DFT results

crystal; symmetry; functional; result
Ta₂Ru₅CuB₂; P4/mbm, #127; DFT-r2SCAN; "unit cell volume (20 atoms) 251.8 Å³; volume per atom 12.59 Å³"
TiAl₃; P6₃/mmc, #194; DFT-PBEsol; unit cell volume (8 atoms) 124.1 Å³
Cr₄AgZnSe₈; F4̄3m, #216; PET-OMat-S (machine-learned potential); "unit cell volume 1207 Å³; number of atoms in the cell 56"
Cr3Pd; Pm-3n; DFT-HSE06; unit cell volume (8 atoms) 96.42 Å³
Ni3CuN; Pm-3m; DFT-r2SCAN; unit cell volume (Z = 1) 50.70 Å³
NbW₂Mo₃; C2/m, #12; PET-MAD-S 1.6 (machine-learned potential); "unit cell volume 194.0 Å³; number of formula units Z 2"
Mg8Fe4B; Fd-3m; DFT-PBE; "unit cell volume 1801 Å³; number of formula units Z 8"
Ni2SiO4; Fd-3m; r2SCAN+U; unit cell volume (Z = 8) 523.0 Å³
InBiS₂; P2/c, #13; PET-OMat-S (machine-learned potential); "unit cell volume 211.5 Å³; number of formula units Z 2"
HfZr₈Os₃B₁₂; Pmm2, #25; DFT-r2SCAN; "unit cell volume (Z = 1) 289.9 Å³; volume per atom 12.08 Å³"
RuCo2Ga; Fm-3m; TPSS; "unit cell volume 197.1 Å³; number of formula units Z 4"
BaPd₃Ga₂; P6/mmm, #191; MACE-MPA-0 (machine-learned potential); "unit cell volume 119.2 Å³; number of atoms in the cell 6; volume per atom 19.86 Å³"